ordered CaI1.5Br0.5 (P-3m1); LDA; unit-cell volume (6 atoms) 192.9 Å³; volume per atom 32.14 Å³
As1 Ga2 Sb1 (P3m1); PBE; unit-cell volume 107.6 Å³; number of formula units Z 1
Ag5 Pt1 (P-6m2); TM; unit-cell volume (6 atoms) 98.31 Å³
C4 Ta1 W1 Zr2 (R-3m); PBEsol; unit-cell volume (hexagonal axes) 276.6 Å³; number of atoms in the cell 24
rocksalt YTe; r²SCAN+rVV10; unit-cell volume (Z = 4) 231.3 Å³; volume per atom 28.91 Å³
InGa2P2As (Imm2); PBE; unit-cell volume 282.7 Å³; number of formula units Z 2; volume per atom 23.56 Å³
Nb2 Pt3 (Immm); MACE-MPA-0 (machine-learned potential); unit-cell volume (10 atoms) 163.5 Å³
MgCdO2 (P4/nmm); PBEsol; unit-cell volume 91.04 Å³; number of atoms in the cell 8
Cl1 Lu1 P1 Y1 (R3m); PET-OMAD-S (machine-learned potential) (remark: doubtful: it relaxed to a cell whose proportions differ from the given one's by over 8%); unit-cell volume (hexagonal axes, Z = 3) 255.4 Å³
ordered Ge0.8Si0.2 (Imm2); GFN1-xTB (tight binding); unit-cell volume 477.2 Å³; number of atoms in the cell 20; volume per atom 23.86 Å³
C1 N1 Nb2 (Imm2); PET-OMat-S (machine-learned potential); unit-cell volume 91.46 Å³; number of atoms in the cell 8; volume per atom 11.43 Å³
Bi1 P1 Sr2 Zn1 (P21/m); PET-OMAD-S+D3(BJ) (machine-learned potential); unit-cell volume (Z = 2) 283.0 Å³; volume per atom 28.30 Å³
rocksalt PbSe; PBEsol; unit-cell volume (8 atoms) 226.7 Å³; volume per atom 28.34 Å³
Al8 Cu1 Gd2 Ge4 Pt1 (C2/m); r2SCAN; unit-cell volume 616.5 Å³; number of formula units Z 2
Cr1 N3 U2 (Immm); MACE-MPA-0 (machine-learned potential); unit-cell volume 149.9 Å³; number of formula units Z 2; volume per atom 12.49 Å³
Fe3Co2Pt (P-3m1); MACE-MPA-0 (machine-learned potential); unit-cell volume (Z = 1) 75.67 Å³